DFT results

| Formula | Space group | Functional | Result |
|---|---|---|---|
| C9H6S2 | P-1 | r²SCAN+rVV10 | elastic constant (C45) -0.9 GPa; elastic constant (C46) 0.5 GPa; elastic constant (C56) 0.9 GPa |
| IrTa3N | Cmcm | r²SCAN | elastic constant (C44) 0.2 GPa; elastic constant (C55) 112 GPa; elastic constant (C66) 149 GPa |